DFT results

r2SCAN+rVV10 predicts that orthorhombic Al3AsTe3 (C2221, orthorhombic) has a unit cell volume (28 atoms) of 803.9 Å³. MACE-MPA-0 (machine-learned potential) gives trigonal AgAu2CaZn2 (P-3m1, trigonal) a unit cell volume (Z = 1) of 118.9 Å³ and a volume per atom of 19.82 Å³.